formula, symmetry, method, result
Ba3Au4In7, C2/m, r²SCAN, elastic tensor component C46 -2.9 GPa
Mg8ZnIn2, Immm, r²SCAN, elastic tensor component C44 24.3 GPa; elastic tensor component C55 12.9 GPa; elastic tensor component C66 31.0 GPa
C12H9Ag3As2N2O12, P-1, r2SCAN+rVV10, elastic tensor component C24 8.4 GPa; elastic tensor component C25 1.4 GPa; elastic tensor component C26 3.2 GPa; elastic tensor component C34 13.7 GPa; elastic tensor component C35 1.8 GPa; elastic tensor component C36 2.0 GPa
LaNbN2, Pnma, r²SCAN, elastic tensor component C44 109 GPa; elastic tensor component C55 109 GPa; elastic tensor component C66 113 GPa
Y2RhSnSi, C2/m, r²SCAN, elastic tensor component C44 57.4 GPa; elastic tensor component C55 49.9 GPa; elastic tensor component C66 66.1 GPa; elastic tensor component C15 -5.9 GPa; elastic tensor component C25 3.1 GPa; elastic tensor component C35 2.2 GPa
SrAlSi, P-6m2, r²SCAN, elastic tensor component C11 141 GPa; elastic tensor component C12 46.2 GPa; elastic tensor component C13 21.7 GPa; elastic tensor component C33 76.0 GPa; elastic tensor component C44 40.0 GPa
CrSbO2F6, P-1, r2SCAN+U+rVV10, elastic tensor component C24 2.8 GPa; elastic tensor component C25 0.0 GPa; elastic tensor component C26 -4.6 GPa; elastic tensor component C34 1.3 GPa; elastic tensor component C35 -7.2 GPa; elastic tensor component C36 -2.1 GPa
fingerite (Cu11V6O26), -, r²SCAN, elastic tensor component C24 -2.6 GPa; elastic tensor component C25 2.9 GPa; elastic tensor component C26 16.6 GPa; elastic tensor component C34 -6.6 GPa; elastic tensor component C35 -1.4 GPa; elastic tensor component C36 11.7 GPa
CaLa2HfO6, R3, r²SCAN, elastic tensor component C11 245 GPa; elastic tensor component C12 118 GPa; elastic tensor component C13 66.0 GPa; elastic tensor component C33 127 GPa; elastic tensor component C44 59.0 GPa; elastic tensor component C14 1.8 GPa
CaPd2AsP, I4mm, r²SCAN, elastic tensor component C11 167 GPa; elastic tensor component C12 57.7 GPa; elastic tensor component C13 88.7 GPa; elastic tensor component C33 169 GPa; elastic tensor component C44 45.5 GPa; elastic tensor component C66 26.7 GPa
La5SnGe2, I4/mcm, r²SCAN, elastic tensor component C11 88.4 GPa; elastic tensor component C12 24.3 GPa; elastic tensor component C13 31.5 GPa; elastic tensor component C33 67.6 GPa; elastic tensor component C44 27.7 GPa; elastic tensor component C66 28.5 GPa
KSb2Se4, P-1, r2SCAN+rVV10, elastic tensor component C24 4.1 GPa; elastic tensor component C25 1.0 GPa; elastic tensor component C26 0.5 GPa; elastic tensor component C34 -3.5 GPa; elastic tensor component C35 3.7 GPa; elastic tensor component C36 -0.6 GPa
MgTaF6, P-1, r²SCAN, elastic tensor component C24 22.5 GPa; elastic tensor component C25 -1.3 GPa; elastic tensor component C26 -1.7 GPa; elastic tensor component C34 2.4 GPa; elastic tensor component C35 -11.8 GPa; elastic tensor component C36 4.2 GPa
cobalt phosphoselenide (CoPSe), P2_1/c, r²SCAN, elastic tensor component C46 -22.6 GPa
PdInGe, F-43m, r²SCAN, elastic tensor component C11 126 GPa; elastic tensor component C12 86.3 GPa; elastic tensor component C44 23.4 GPa
FeSn(BO3)2, P-1, r2SCAN+U, elastic tensor component C44 54.3 GPa; elastic tensor component C55 46.6 GPa; elastic tensor component C66 86.5 GPa; elastic tensor component C14 -24.0 GPa; elastic tensor component C15 6.4 GPa; elastic tensor component C16 -4.2 GPa
TiCr2Mn, F-43m, r²SCAN, elastic tensor component C11 222 GPa; elastic tensor component C12 34.6 GPa; elastic tensor component C44 53.6 GPa
Sc2Ni3Al9, C2/c, r²SCAN, elastic tensor component C44 85.1 GPa; elastic tensor component C55 84.0 GPa; elastic tensor component C66 89.4 GPa; elastic tensor component C15 6.5 GPa; elastic tensor component C25 -4.7 GPa; elastic tensor component C35 5.1 GPa
CoPtSi4, R-3m, r²SCAN, elastic tensor component C11 257 GPa; elastic tensor component C12 122 GPa; elastic tensor component C13 152 GPa; elastic tensor component C33 252 GPa; elastic tensor component C44 57.4 GPa; elastic tensor component C14 -28.2 GPa
C5H10, P2_1/c, r2SCAN+rVV10, elastic tensor component C46 -1.2 GPa
PtGeAs, P21/c, r²SCAN, elastic tensor component C11 245 GPa; elastic tensor component C12 71.0 GPa; elastic tensor component C13 80.5 GPa; elastic tensor component C22 322 GPa; elastic tensor component C23 69.5 GPa; elastic tensor component C33 251 GPa
Au2Se, P4/nmm, r2SCAN+rVV10, elastic tensor component C11 88.0 GPa; elastic tensor component C12 30.7 GPa; elastic tensor component C13 19.9 GPa; elastic tensor component C33 32.5 GPa; elastic tensor component C44 5.0 GPa; elastic tensor component C66 29.7 GPa
C18H20Cd2N10O12, P-1, r2SCAN+rVV10, elastic tensor component C45 -2.7 GPa; elastic tensor component C46 -1.7 GPa; elastic tensor component C56 -0.3 GPa
Ca3Ga4Ge4, C2/m, r²SCAN, elastic tensor component C11 112 GPa; elastic tensor component C12 41.2 GPa; elastic tensor component C13 31.8 GPa; elastic tensor component C22 105 GPa; elastic tensor component C23 37.1 GPa; elastic tensor component C33 75.5 GPa